First-principles data

| crystal | space group | method | result | lab value |
|---|---|---|---|---|
| tetragonal Zr3Pd4Sb4 | No. 121 | r2SCAN meta-GGA | energy above hull (E_hull) 0.0 meV/atom; cohesive energy per atom 4.80 eV per atom; density 7.81 g/cm^3; energy of formation including the spin-orbit interaction -0.828 eV per atom | - |
| triclinic Y6CrGe2S14 | No. 1 | r2SCAN meta-GGA | energy above hull (E_hull) 16 meV/atom; cohesive energy per atom 5.12 eV per atom; density 4.03 g/cm^3 | - |
| monoclinic KLiYF5 | No. 14 | r2SCAN meta-GGA | energy above hull (E_hull) 0.0 meV/atom; cohesive energy per atom 5.18 eV per atom; density 3.49 g/cm^3 | - |
| BaTaF7 | P21/m | r2SCAN meta-GGA | energy above hull (E_hull) 7 meV/atom; cohesive energy per atom 5.64 eV per atom; density 5.72 g/cm^3; energy of formation including the spin-orbit interaction -3.841 eV per atom | - |
| cubic Cs2LaGaCl6 | No. 225 | r2SCAN+rVV10 | energy above hull (E_hull) 117 meV/atom; cohesive energy per atom 3.88 eV per atom; density 3.24 g/cm^3 | - |
| Sr2RhNbO6 | Fm-3m | r2SCAN meta-GGA | energy above hull (E_hull) 8 meV/atom; cohesive energy per atom 5.93 eV per atom; density 6.18 g/cm^3 | - |
| triclinic Na4PuO4(OH)3·2H2O | No. 2 | r2SCAN+U | energy above hull (E_hull) 0.0 meV/atom; density 3.54 g/cm^3 | - |
| AgScO2 | P63/mmc | r2SCAN meta-GGA | energy above hull (E_hull) 0.0 meV/atom; cohesive energy per atom 5.64 eV per atom; density 5.57 g/cm^3 | - |
| monoclinic BiGaTe | No. 8 | r2SCAN+rVV10 | energy above hull (E_hull) 85 meV/atom; cohesive energy per atom 2.89 eV per atom; density 7.25 g/cm^3; energy of formation including the spin-orbit interaction -0.174 eV per atom | - |
| monoclinic BaTi(AsO4)2 | No. 12 | r2SCAN meta-GGA | energy above hull (E_hull) 0.0 meV/atom; cohesive energy per atom 5.22 eV per atom; density 4.33 g/cm^3 | - |
| triclinic C20H24CdCl2N4O10 | No. 2 | r2SCAN+rVV10 | energy above hull (E_hull) 494 meV/atom; cohesive energy per atom 4.46 eV per atom; density 1.90 g/cm^3 | - |
| rhombohedral CsK2LaI6 | No. 146 | r2SCAN+rVV10 | energy above hull (E_hull) 66 meV/atom; cohesive energy per atom 3.26 eV per atom; density 3.65 g/cm^3; energy of formation including the spin-orbit interaction -1.684 eV per atom | - |
| YAgTe2 | P3m1 | r2SCAN+rVV10 | energy above hull (E_hull) 31 meV/atom; cohesive energy per atom 4.18 eV per atom; density 5.99 g/cm^3; energy of formation including the spin-orbit interaction -1.043 eV per atom | density = 6.6 g/cm³ (trigonal, CuScS2 type, X-ray) |
| AgW3O9F | Cc | r2SCAN meta-GGA | energy above hull (E_hull) 8 meV/atom; cohesive energy per atom 5.95 eV per atom; density 7.27 g/cm^3; energy of formation including the spin-orbit interaction -2.134 eV per atom | - |
| monoclinic CaV2(HPO4)(PO4)2 | No. 14 | r2SCAN+U | energy above hull (E_hull) 2 meV/atom; density 3.43 g/cm^3 | - |
| monoclinic C18H17ClFNOS | No. 4 | r2SCAN+rVV10 | energy above hull (E_hull) 222 meV/atom; cohesive energy per atom 4.92 eV per atom; density 1.45 g/cm^3 | - |